compound, space group, method, result
Sr2RhF7, P21/c, r2SCAN + spin-orbit coupling, valence spin splitting 0.00 meV; valence spin splitting coefficient α 0.00 eV Å; conduction spin splitting 0.00 meV; conduction spin splitting coefficient α 0.00 eV Å
CdPt3O6, Cmmm, r2SCAN + spin-orbit coupling, valence spin splitting 0.00 meV; valence spin splitting coefficient α 0.00 eV Å; conduction spin splitting 0.00 meV; conduction spin splitting coefficient α 0.00 eV Å
KAsH2, Pmmn, r2SCAN + spin-orbit coupling, valence spin splitting 0.00 meV; valence spin splitting coefficient α 0.00 eV Å; conduction spin splitting 0.00 meV; conduction spin splitting coefficient α 0.00 eV Å
SrYAgBr6, P-31c, r2SCAN + spin-orbit coupling, valence spin splitting 0.00 meV; valence spin splitting coefficient α 0.00 eV Å; conduction spin splitting 0.00 meV; conduction spin splitting coefficient α 0.00 eV Å
CsSc(SO4)2, P-3m1, r2SCAN + spin-orbit coupling, valence spin splitting 0.00 meV; valence spin splitting coefficient α 0.00 eV Å; conduction spin splitting 0.00 meV; conduction spin splitting coefficient α 0.00 eV Å
Mg3In2Cl8, C2/m, r2SCAN + spin-orbit coupling, valence spin splitting 0.00 meV; valence spin splitting coefficient α 0.00 eV Å; conduction spin splitting 0.00 meV; conduction spin splitting coefficient α 0.00 eV Å
ThSnCl6, P-31c, r2SCAN + spin-orbit coupling, valence spin splitting 0.00 meV; valence spin splitting coefficient α 0.00 eV Å; conduction spin splitting 0.00 meV; conduction spin splitting coefficient α 0.00 eV Å
Bi4CdSe7, P-3m1, r2SCAN + spin-orbit coupling, valence spin splitting 0.00 meV; valence spin splitting coefficient α 0.00 eV Å; conduction spin splitting 0.00 meV; conduction spin splitting coefficient α 0.00 eV Å
C10H8N2O7P2Sn3, P-1, r2SCAN + spin-orbit coupling, valence spin splitting 0.00 meV; valence spin splitting coefficient α 0.00 eV Å; conduction spin splitting 0.00 meV; conduction spin splitting coefficient α 0.00 eV Å
HPC-Bi2O3, -, r2SCAN + spin-orbit coupling, valence spin splitting 7 meV; valence spin splitting coefficient α 0.11 eV Å; conduction spin splitting 29 meV; conduction spin splitting coefficient α 0.49 eV Å
Ba2CaB6O12, R-3c, r2SCAN + spin-orbit coupling, valence spin splitting 0.00 meV; valence spin splitting coefficient α 0.00 eV Å; conduction spin splitting 0.00 meV; conduction spin splitting coefficient α 0.00 eV Å
Na2Mg2P3O9N, P213, r2SCAN + spin-orbit coupling, valence spin splitting 0.00 meV; conduction spin splitting 0.00 meV
Li10Se4S, R-3m, r2SCAN + spin-orbit coupling, valence spin splitting 0.00 meV; valence spin splitting coefficient α 0.00 eV Å; conduction spin splitting 0.00 meV; conduction spin splitting coefficient α 0.00 eV Å
LiBaBO3, P21/c, r2SCAN + spin-orbit coupling, valence spin splitting 0.00 meV; valence spin splitting coefficient α 0.00 eV Å; conduction spin splitting 0.00 meV; conduction spin splitting coefficient α 0.00 eV Å